Compound	Space group	Theory	Result
Tl2AgGaF6	Fm-3m	r2SCAN+rVV10	conventional cell volume (Z = 4) 622.8 Å³; volume per atom 15.57 Å³
AlSiP3	Pnma	r²SCAN	unit-cell volume (Z = 4) 355.2 Å³; volume per atom 17.76 Å³
Mg3InO	Pm-3m	PBEsol	volume of the unit cell (Z = 1) 82.31 Å³
HfMoTi2Si4	Pm	AM05	unit-cell volume 118.2 Å³; number of formula units Z 1
Rb3Sc3ThTe8	R-3m	r2SCAN+rVV10	conventional cell volume (hexagonal axes, Z = 3) 1637 Å³; volume per atom 36.38 Å³
RbLu2F7	Cmmm	r²SCAN	unit cell volume 327.0 Å³; number of formula units Z 2; volume per atom 16.35 Å³
CaAl2	I4/mmm	PET-OMAD-S (machine-learned potential)	unit cell volume (6 atoms) 130.7 Å³; volume per atom 21.79 Å³
Mg4TeSe2S	P-4m2	r2SCAN+rVV10	unit-cell volume 214.0 Å³; number of formula units Z 1; volume per atom 26.75 Å³
LiBePdBr5	C2/m	r2SCAN+rVV10	unit cell volume 785.6 Å³; number of atoms in the cell 32
Zr2Co2Ni	Immm	r²SCAN	volume of the unit cell (10 atoms) 149.0 Å³; volume per atom 14.90 Å³
BaCaNi2Si2	P4mm	OFR2	cell volume 134.7 Å³; number of formula units Z 1; volume per atom 22.45 Å³
barium diselenide	C2/c	HSE06	unit cell volume 403.8 Å³; number of atoms in the cell 12; volume per atom 33.65 Å³